weberite-type NbLa$_3$O$_7$ (No. 62) by DFT-HSE06 -> unit-cell volume (44 atoms) 665.3 Å³
PuTl$_2$NaI$_6$ (No. 146) by r²SCAN+rVV10 -> unit cell volume (hexagonal axes) 1280 Å³, number of formula units Z 3
BiIn$_2$ (No. 227) by DFT-PBE -> volume of the unit cell (Z = 8) 713.1 Å³, volume per atom 29.71 Å³
Ga$_2$Y (No. 141) by PET-OMat-S (machine-learned potential) -> unit cell volume (Z = 4) 255.0 Å³
RhLuGe (No. 62) by DFT-PBE -> volume of the conventional unit cell (Z = 4) 217.8 Å³
Sc2BiSe (P63/mmc) by r²SCAN+rVV10 -> unit cell volume 186.2 Å³, number of formula units Z 2
C2H8Cl2N4Se2Zn (P-1) by r²SCAN+D3(BJ) -> unit cell volume 532.6 Å³, number of atoms in the cell 38
Sb$_4$SeTe$_5$ (No. 1) by PBE+D3(BJ) (remark: doubtful: it relaxed to a cell whose proportions differ from the given one's by over 8%) -> volume of the conventional unit cell 305.9 Å³, number of formula units Z 1